Calculated properties

Formula & Space group & Case & Functional & Remark & Result \\
\hline
Li₂Cu₂O(SO₄)₂ & P4₂ & - & r2SCAN & - & bulk modulus divided by modulus of rigidity 1.58; speed of longitudinal sound waves 4.76 km/s; shear wave velocity 2.79 km/s; average sound speed v_avg 3.09 km/s; characteristic Debye temperature Θ 406 K; amorphous limit of the lattice thermal conductivity 1.1 W/mK \\
Sc2AuZn3 & Fmmm & - & r2SCAN & - & CIELAB lightness L* 76; CIELAB a* (+ red, − green) 6; b* 5; metric chroma C*ab 7 \\
Ag₂Al & P6̄2m & - & r2SCAN & - & enthalpy of formation -0.06 eV per atom \\
SrCuO₂(O₂) & P1̄ & - & r2SCAN & - & frequency of the highest phonon mode 1181 cm^-1; mean vibrational frequency 349 cm^-1; Debye temperature ΘD based on the mean phonon frequency ⟨ω⟩ 670 K; largest phonon band gap 418 cm^-1; zero-point vibrational energy 64.9 meV atom⁻¹; gravimetric heat capacity at constant volume (298 K) 0.540 kJ/(kg K) \\
LiSr2NH2 & Pnma & - & r2SCAN & - & average second-order on-site IFC of Li atoms 58 N/m; average second-order on-site IFC of Sr atoms 100 N/m; average second-order on-site IFC of N atoms 114 N/m; average second-order on-site IFC of H atoms 30 N/m \\
InGaSe₃ & P6₁ & - & r2SCANh & - & ε∞ 6.33; lowest zone-centre optical mode frequency 30 cm^-1; wavenumber of the highest vibrational mode at the Brillouin zone center with TO–LO splitting 285 cm^-1 \\
ZrRh & Pnma & dilute Sb solute & r2SCAN & it replaces Rh; with a chemical potential of -1.72 eV for the replaced atom & enthalpy of dissolution of the solute from its elemental form -0.56 eV \\
Na₂CaLuF₈ & I4̄m2 & - & r2SCAN & - & average Na Bader charge 0.91 e; average Ca Bader charge 1.70 e; average Lu Bader charge 2.47 e; average F Bader charge -0.75 e \\